Simulation summary

HSE06+SOC gives KMgBi in P4/nmm an undoped thermopower S at room temperature with relaxation time inversely proportional to the DOS of -730 μV K⁻¹, an undoped thermopower S at 600 K with relaxation time inversely proportional to the DOS of -363 μV K⁻¹ and an undoped thermopower S at 900 K with relaxation time inversely proportional to the DOS of -244 μV K⁻¹.
HSE06+SOC predicts that CdZn$_3$O$_4$ in P3m1 has an undoped thermopower S at 900 K with relaxation time inversely proportional to the DOS of -924 μV K⁻¹.
r2SCAN+SOC gives CsMo3Se3 in P63/m (remark: The undoped crystal's own electrons and holes change the coefficient by 10 μV/K or more up to 10²⁰ per cm³ at 300 K, up to 10²⁰ at 600 K and up to 10²⁰ at 900 K, and the second set's often at heavier doping and lower temperature too. Those values, of which some even have their sign reversed, hang on the gap, and on giving electrons and holes the same relaxation time. r2SCAN usually makes a gap too narrow. HSE06 gives these bands a gap of 0.02 eV) an undoped thermopower S at room temperature with relaxation time inversely proportional to the DOS of -4 μV K⁻¹, an undoped thermopower S at 600 K with relaxation time inversely proportional to the DOS of -1 μV K⁻¹ and an undoped thermopower S at 900 K with relaxation time inversely proportional to the DOS of 2 μV K⁻¹.
r2SCAN+SOC predicts that AuSn$_2$As$_3$ in Cc (remark: The undoped crystal's own electrons and holes change the coefficient by 10 μV/K or more up to 10²⁰ per cm³ at 300 K, up to 10²⁰ at 600 K and up to 10²¹ at 900 K, and the second set's often at heavier doping and lower temperature too. Those values, of which some even have their sign reversed, hang on the overlap, and on giving electrons and holes the same relaxation time. r2SCAN can close a real gap. HSE06 gives these bands no gap) has an undoped thermopower S at room temperature with relaxation time inversely proportional to the DOS of -21 μV K⁻¹, an undoped thermopower S at 600 K with relaxation time inversely proportional to the DOS of -37 μV K⁻¹ and an undoped thermopower S at 900 K with relaxation time inversely proportional to the DOS of -43 μV K⁻¹.
HSE06+SOC predicts that YCu$_4$In in F$\bar{4}$3m has an undoped thermopower S at room temperature with relaxation time inversely proportional to the DOS of -92 μV K⁻¹, an undoped thermopower S at 600 K with relaxation time inversely proportional to the DOS of -78 μV K⁻¹ and an undoped thermopower S at 900 K with relaxation time inversely proportional to the DOS of -68 μV K⁻¹.
r2SCAN+SOC predicts that MgCd$_3$O$_4$ in Cmmm (remark: The undoped crystal's own electrons and holes change the coefficient by 10 μV/K or more up to 10¹⁸ per cm³ at 600 K and up to 10¹⁹ at 900 K, and the second set's often at heavier doping and lower temperature too. Those values, of which some even have their sign reversed, hang on the gap, and on giving electrons and holes the same relaxation time. r2SCAN usually makes a gap too narrow. HSE06 gives these bands a gap of 1.33 eV) has an undoped thermopower S at room temperature with relaxation time inversely proportional to the DOS of -833 μV K⁻¹, an undoped thermopower S at 600 K with relaxation time inversely proportional to the DOS of -399 μV K⁻¹ and an undoped thermopower S at 900 K with relaxation time inversely proportional to the DOS of -258 μV K⁻¹.
HSE06+SOC gives BaSn$_2$O$_3$ in C2/c an undoped thermopower S at 900 K with relaxation time inversely proportional to the DOS of 58 μV K⁻¹.
r2SCAN+SOC gives Cu3NbO4 in I-42m (remark: The undoped crystal's own electrons and holes change the coefficient by 10 μV/K or more up to 10²¹ per cm³ at 300 K, up to 10²¹ at 600 K and up to 10²¹ at 900 K, and the second set's often at heavier doping and lower temperature too. Those values, of which some even have their sign reversed, hang on the overlap, and on giving electrons and holes the same relaxation time. r2SCAN can close a real gap. HSE06 gives these bands a gap of 1.35 eV) an undoped thermopower S at room temperature with relaxation time inversely proportional to the DOS of -71 μV K⁻¹, an undoped thermopower S at 600 K with relaxation time inversely proportional to the DOS of -76 μV K⁻¹ and an undoped thermopower S at 900 K with relaxation time inversely proportional to the DOS of -75 μV K⁻¹.
r2SCAN+SOC gives Ba2CaSnTe4 in P2/m an undoped thermopower S at 900 K with relaxation time inversely proportional to the DOS of -849 μV K⁻¹.
r2SCAN+SOC gives β-indium sulfide an undoped thermopower S at 900 K with relaxation time inversely proportional to the DOS of -735 μV K⁻¹.
r2SCAN+SOC gives half-Heusler TaFeSb (remark: The undoped crystal's own electrons and holes change the coefficient by 10 μV/K or more up to 10¹⁸ per cm³ at 900 K, and the second set's often at heavier doping and lower temperature too. Those values hang on the gap, and on giving electrons and holes the same relaxation time. HSE06 gives these bands a gap of 1.57 eV) an undoped thermopower S at 600 K with relaxation time inversely proportional to the DOS of -822 μV K⁻¹ and an undoped thermopower S at 900 K with relaxation time inversely proportional to the DOS of -543 μV K⁻¹.
HSE06+SOC gives CaAgP in P$\bar{6}$2m an undoped thermopower S at room temperature with relaxation time inversely proportional to the DOS of -264 μV K⁻¹, an undoped thermopower S at 600 K with relaxation time inversely proportional to the DOS of -154 μV K⁻¹ and an undoped thermopower S at 900 K with relaxation time inversely proportional to the DOS of -113 μV K⁻¹.
HSE06+SOC gives SrAl$_2$H$_2$ in P$\bar{3}$m1 an undoped thermopower S at room temperature with relaxation time inversely proportional to the DOS of 11 μV K⁻¹, an undoped thermopower S at 600 K with relaxation time inversely proportional to the DOS of 21 μV K⁻¹ and an undoped thermopower S at 900 K with relaxation time inversely proportional to the DOS of 17 μV K⁻¹.
r2SCAN+SOC predicts that AlGeTe$_3$ in P$\bar{3}$1m (remark: The undoped crystal's own electrons and holes change the coefficient by 10 μV/K or more up to 10¹⁸ per cm³ at 900 K, and the second set's often at heavier doping and lower temperature too. Those values hang on the gap, and on giving electrons and holes the same relaxation time. r2SCAN usually makes a gap too narrow. HSE06 gives these bands a gap of 1.39 eV) has an undoped thermopower S at 600 K with relaxation time inversely proportional to the DOS of 363 μV K⁻¹ and an undoped thermopower S at 900 K with relaxation time inversely proportional to the DOS of 102 μV K⁻¹.
r2SCAN+SOC gives BaYCuTeSe$_2$ in Cmcm (remark: The undoped crystal's own electrons and holes change the coefficient by 10 μV/K or more up to 10¹⁸ per cm³ at 900 K, and the second set's often at heavier doping and lower temperature too. Those values hang on the gap, and on giving electrons and holes the same relaxation time. r2SCAN usually makes a gap too narrow. HSE06 gives these bands a gap of 1.32 eV) an undoped thermopower S at 600 K with relaxation time inversely proportional to the DOS of -59 μV K⁻¹ and an undoped thermopower S at 900 K with relaxation time inversely proportional to the DOS of -140 μV K⁻¹.
r2SCAN+SOC predicts that Ca6GaN5 in P63/mcm (remark: The undoped crystal's own electrons and holes change the coefficient by 10 μV/K or more up to 10¹⁹ per cm³ at 900 K, and the second set's often at heavier doping and lower temperature too. Those values, of which some even have their sign reversed, hang on the gap, and on giving electrons and holes the same relaxation time. r2SCAN usually makes a gap too narrow) has an undoped thermopower S at 600 K with relaxation time inversely proportional to the DOS of -860 μV K⁻¹ and an undoped thermopower S at 900 K with relaxation time inversely proportional to the DOS of -554 μV K⁻¹.
r2SCAN+SOC gives PbP$_7$ in P2$_1$/c (remark: The undoped crystal's own electrons and holes change the coefficient by 10 μV/K or more up to 10¹⁸ per cm³ at 900 K, and the second set's often at heavier doping and lower temperature too. Those values hang on the gap, and on giving electrons and holes the same relaxation time. r2SCAN usually makes a gap too narrow. HSE06 gives these bands a gap of 1.21 eV) an undoped thermopower S at 600 K with relaxation time inversely proportional to the DOS of 601 μV K⁻¹ and an undoped thermopower S at 900 K with relaxation time inversely proportional to the DOS of 453 μV K⁻¹.
r2SCAN+SOC gives TmBi$_2$O$_4$Cl in P4/mmm an undoped thermopower S at 900 K with relaxation time inversely proportional to the DOS of -979 μV K⁻¹.
r2SCAN+SOC gives chalcopyrite magnesium silicon phosphide an undoped thermopower S at 900 K with relaxation time inversely proportional to the DOS of -868 μV K⁻¹.
HSE06+SOC gives Ag$_2$HgSiSe$_3$S in Cm an undoped thermopower S at 600 K with relaxation time inversely proportional to the DOS of -1014 μV K⁻¹ and an undoped thermopower S at 900 K with relaxation time inversely proportional to the DOS of -678 μV K⁻¹.
HSE06+SOC predicts that Cl4Cs2I2Pd in I4/mmm, no. 139 has an undoped thermopower S at 900 K with relaxation time inversely proportional to the DOS of -746 μV K⁻¹.
r2SCAN+SOC gives BaHfOS$_2$ in P4/mmm an undoped thermopower S at 900 K with relaxation time inversely proportional to the DOS of -852 μV K⁻¹.
r2SCAN+SOC predicts that KMo$_3$S$_3$ in P6$_3$/m (remark: The undoped crystal's own electrons and holes change the coefficient by 10 μV/K or more up to 10²⁰ per cm³ at 300 K, up to 10²⁰ at 600 K and up to 10²⁰ at 900 K, and the second set's often at heavier doping and lower temperature too. Those values, of which some even have their sign reversed, hang on the overlap, and on giving electrons and holes the same relaxation time. r2SCAN can close a real gap. HSE06 gives these bands no gap) has an undoped thermopower S at 600 K with relaxation time inversely proportional to the DOS of -5 μV K⁻¹ and an undoped thermopower S at 900 K with relaxation time inversely proportional to the DOS of -2 μV K⁻¹.
HSE06+SOC gives Ag3SF in R3 an undoped thermopower S at 900 K with relaxation time inversely proportional to the DOS of -790 μV K⁻¹.